DFT results

tetragonal SrCuCrAs2 (I-4m2), substitutional barium on the strontium site (Ba_Sr), 1/5 substitution; MACE-MPA-0 (machine-learned potential); substitution energy 0.0 eV
triclinic C14H17ClN2O3 (P-1); r2SCAN+rVV10; calculated band gap 2.1 eV
hexagonal EuCdPb(11-20) surface (P63mc), 10.0 Å thick film; GGA-PBEsol; surface energy 0.8 J/m²
hexagonal BaNi2In9 (P6/mmm); r²SCAN; states at the Fermi level per eV per atom of its element (Ba 5d) 0.45; states at the Fermi level per eV per atom of its element (Ni 3d) 0.52; states at the Fermi level per eV per atom of its element (In 5s) 0.14; states at the Fermi level per eV per atom of its element (In 5p) 0.22
trigonal GeAs4Se7 (P-3m1); r2SCAN+rVV10; bulk modulus 42 GPa
tetragonal Cd5OTe4 (I-4m2), pressurized to 1.5 GPa; SCAN; calculated band gap 0.7 eV
Sc3CoIn2 (P4/mmm); GGA-PBEsol; volume 19 Å³ per atom
monoclinic RbMgPuTe3 (P21/m); r2SCAN+rVV10; energy above hull 24 meV/atom; cohesive energy 3.60 eV/atom; density 5.38 g/cm³; formation energy with spin-orbit coupling -1.267 eV/atom
monoclinic BiTe2 (C2/m), freestanding sheet, 1L; PBEsol+D3(BJ) (remark: doubtful: it includes the strain energy of another functional's geometry); formation energy 0.2 eV per atom
GaN/In0.1875Al0.5625Ga0.25N on GaN(0001); HSE06 with spin–orbit coupling (remark: this method failed a lab check: barrier for holes); hole barrier from the first layer into the second 0.195 eV
Gd3Al5O12 (Ia-3d); r²SCAN; highest mode slope 4.8 cm-1/GPa; highest mode Gruneisen parameter 1.04; least Gruneisen parameter of modes from 50 cm-1 0.62; bulk modulus 185 GPa
orthorhombic TiV2Au (Ama2); r²SCAN; mean Bader basin volume (Ti) 10.8 Å³; mean Bader basin volume (V) 12.8 Å³; mean Bader basin volume (Au) 24.4 Å³